Tl4AuBr3 [I-43m] was studied in r2SCAN+rVV10, where its unit-cell volume (16 atoms) equals 474.1 Å³.
Within HSE12s, Na2MoO2S2 [C2/c] is found to have a unit-cell volume of 603.8 Å³, a number of formula units Z of 4 and a volume per atom of 21.56 Å³.
Within HSE06 hybrid DFT, TiRhAs [P-62m] is found to have a volume of the unit cell of 133.0 Å³ and a number of atoms in the cell of 9.
fcc titanium was studied in DFT (PBE), where its unit-cell volume (4 atoms) equals 69.16 Å³.
Within PET-OMAD-S (machine-learned potential), SrSnSe2 [Cm] is found to have a unit-cell volume (Z = 2) of 227.5 Å³ and a volume per atom of 28.44 Å³.
NaSr2AcTe4 [P2/m] was studied in MACE-MPA-0 (machine-learned potential), where its volume of the unit cell (Z = 1) equals 300.4 Å³ and its volume per atom equals 37.55 Å³.
DySnO [P4/nmm] was studied in PBEsol+U (remark: not the ground state), where its conventional cell volume (6 atoms) equals 118.6 Å³.
Within HSE06 hybrid DFT, Cu2CaGeTe4 [I-42m] is found to have a cell volume of 490.2 Å³ and a number of atoms in the cell of 16.
Within r2SCAN+rVV10, C10H12Br7Mo3S8 [P-1] is found to have a unit cell volume (80 atoms) of 1356 Å³ and a volume per atom of 16.95 Å³.
clinopyroxene CaCoSi2O6 was studied in rigid-ion Morse (force field), where its volume of the unit cell (Z = 4) equals 451.5 Å³.
Within r2SCAN meta-GGA, trolleite (Al4(PO4)3(OH)3) is found to have a unit cell volume of 954.0 Å³ and a number of formula units Z of 4.
V2Sn [I4/mmm] was studied in r2SCAN+D3(BJ), where its unit cell volume equals 92.29 Å³, its number of formula units Z equals 2 and its volume per atom equals 15.38 Å³.
CuAu-type InGaP2 was studied in GFN1-xTB (tight binding), where its unit-cell volume equals 96.25 Å³ and its number of atoms in the cell equals 4.
Within r2SCAN meta-GGA, CuMgVO4 [Cmcm] is found to have a cell volume V (28 atoms) of 307.2 Å³.
Within PET-OMAD-S (machine-learned potential), HgCdSe2 [P3m1] is found to have a cell volume of 113.9 Å³, a number of atoms in the cell of 4 and a volume per atom of 28.47 Å³.
Ag2AuCu5 [Amm2] was studied in DFT (PBEsol), where its conventional cell volume equals 215.1 Å³ and its number of formula units Z equals 2.